DFT results

compound & space group & case & method & maximum distance from Ge to its first-shell neighbors [Å] & ε_zz (z normal to the (001) plane) [%] \\
\hline
SrGeNb2O8 & C2/m & (001) biaxial strain, ε = -3% & HSE06 hybrid DFT & 1.895 & 2.208 \\